Simulation summary

r²SCAN+rVV10 run on galena (PbS) [#225] finished: average linear thermal expansion coefficient at 100 K = 18.5 ×10⁻⁶ K⁻¹, average linear thermal expansion coefficient at 200 K = 21.0 ×10⁻⁶ K⁻¹, average linear thermal expansion coefficient at 300 K = 22.0 ×10⁻⁶ K⁻¹, average linear thermal expansion coefficient at 400 K = 22.0 ×10⁻⁶ K⁻¹, average linear thermal expansion coefficient at 500 K = 22.0 ×10⁻⁶ K⁻¹, average linear thermal expansion coefficient at 700 K = 22.0 ×10⁻⁶ K⁻¹ [experiment: linear thermal expansion coefficient 20.3 10⁻⁶/K (cubic)]
DFT-r2SCAN run on tetragonal Ga1 In1 N2 [#122] finished: average linear thermal expansion coefficient at 1300 K = 6.0 ×10⁻⁶ K⁻¹
DFT-r2SCAN run on cubic Ir3 Mn1 [#221] finished: average linear thermal expansion coefficient at 100 K = 6.0 ×10⁻⁶ K⁻¹, average linear thermal expansion coefficient at 200 K = 7.9 ×10⁻⁶ K⁻¹, average linear thermal expansion coefficient at 300 K = 8.4 ×10⁻⁶ K⁻¹, average linear thermal expansion coefficient at 400 K = 8.6 ×10⁻⁶ K⁻¹, average linear thermal expansion coefficient at 500 K = 8.7 ×10⁻⁶ K⁻¹, average linear thermal expansion coefficient at 700 K = 8.8 ×10⁻⁶ K⁻¹
r²SCAN+rVV10 run on tetragonal As1 In2 Sb1 [#115] finished: average linear thermal expansion coefficient at 100 K = 2.5 ×10⁻⁶ K⁻¹, average linear thermal expansion coefficient at 200 K = 4.6 ×10⁻⁶ K⁻¹, average linear thermal expansion coefficient at 300 K = 5.1 ×10⁻⁶ K⁻¹, average linear thermal expansion coefficient at 400 K = 5.3 ×10⁻⁶ K⁻¹, average linear thermal expansion coefficient at 500 K = 5.4 ×10⁻⁶ K⁻¹, average linear thermal expansion coefficient at 700 K = 5.5 ×10⁻⁶ K⁻¹
DFT-r2SCAN run on Ti3B4 [Immm] finished: average linear thermal expansion coefficient at 100 K = 1.2 ×10⁻⁶ K⁻¹, average linear thermal expansion coefficient at 200 K = 3.9 ×10⁻⁶ K⁻¹, average linear thermal expansion coefficient at 300 K = 5.6 ×10⁻⁶ K⁻¹, average linear thermal expansion coefficient at 400 K = 6.5 ×10⁻⁶ K⁻¹, average linear thermal expansion coefficient at 500 K = 7.1 ×10⁻⁶ K⁻¹, average linear thermal expansion coefficient at 700 K = 7.7 ×10⁻⁶ K⁻¹
DFT-r2SCAN run on tetragonal O12 Pb4 Ti3 Zr1 [#107] finished: average linear thermal expansion coefficient at 100 K = 1.5 ×10⁻⁶ K⁻¹, average linear thermal expansion coefficient at 200 K = 2.5 ×10⁻⁶ K⁻¹, average linear thermal expansion coefficient at 300 K = 2.8 ×10⁻⁶ K⁻¹, average linear thermal expansion coefficient at 400 K = 2.8 ×10⁻⁶ K⁻¹, average linear thermal expansion coefficient at 500 K = 2.8 ×10⁻⁶ K⁻¹, average linear thermal expansion coefficient at 700 K = 2.8 ×10⁻⁶ K⁻¹
DFT-r2SCAN run on zinc blende CdS [#216] finished: average linear thermal expansion coefficient at 100 K = 0.0 ×10⁻⁶ K⁻¹, average linear thermal expansion coefficient at 200 K = 3.1 ×10⁻⁶ K⁻¹, average linear thermal expansion coefficient at 300 K = 4.0 ×10⁻⁶ K⁻¹, average linear thermal expansion coefficient at 400 K = 4.4 ×10⁻⁶ K⁻¹, average linear thermal expansion coefficient at 500 K = 4.6 ×10⁻⁶ K⁻¹, average linear thermal expansion coefficient at 700 K = 4.8 ×10⁻⁶ K⁻¹ [experiment: CdS (wurtzite, P63mc): linear thermal expansion coefficient 4 10⁻⁶/K]
DFT-r2SCAN run on trigonal B1 Ge1 La1 O5 [#144] finished: average linear thermal expansion coefficient at 100 K = 1.7 ×10⁻⁶ K⁻¹, average linear thermal expansion coefficient at 200 K = 3.2 ×10⁻⁶ K⁻¹, average linear thermal expansion coefficient at 300 K = 4.2 ×10⁻⁶ K⁻¹, average linear thermal expansion coefficient at 400 K = 4.9 ×10⁻⁶ K⁻¹, average linear thermal expansion coefficient at 500 K = 5.3 ×10⁻⁶ K⁻¹, average linear thermal expansion coefficient at 700 K = 5.8 ×10⁻⁶ K⁻¹
r²SCAN+rVV10 run on cubic Ga3 In1 Sb4 [#215] finished: average linear thermal expansion coefficient at 1000 K = 7.0 ×10⁻⁶ K⁻¹, average linear thermal expansion coefficient at 1300 K = 7.0 ×10⁻⁶ K⁻¹
DFT-r2SCAN run on L-Mg₂NF finished: average linear thermal expansion coefficient at 1000 K = 13.5 ×10⁻⁶ K⁻¹
DFT-r2SCAN run on Fe3GaGe2 [P6/mmm] finished: average linear thermal expansion coefficient at 100 K = 6.3 ×10⁻⁶ K⁻¹, average linear thermal expansion coefficient at 200 K = 10.2 ×10⁻⁶ K⁻¹, average linear thermal expansion coefficient at 300 K = 11.3 ×10⁻⁶ K⁻¹, average linear thermal expansion coefficient at 400 K = 11.8 ×10⁻⁶ K⁻¹, average linear thermal expansion coefficient at 500 K = 12.1 ×10⁻⁶ K⁻¹, average linear thermal expansion coefficient at 700 K = 12.4 ×10⁻⁶ K⁻¹
DFT-r2SCAN run on MgO [Fm-3m] finished: average linear thermal expansion coefficient at 100 K = 2.4 ×10⁻⁶ K⁻¹, average linear thermal expansion coefficient at 200 K = 7.9 ×10⁻⁶ K⁻¹, average linear thermal expansion coefficient at 300 K = 10.7 ×10⁻⁶ K⁻¹, average linear thermal expansion coefficient at 400 K = 12.1 ×10⁻⁶ K⁻¹, average linear thermal expansion coefficient at 500 K = 12.8 ×10⁻⁶ K⁻¹, average linear thermal expansion coefficient at 700 K = 13.5 ×10⁻⁶ K⁻¹ [experiment: linear thermal expansion coefficient 13.5 10⁻⁶/K (approximate)]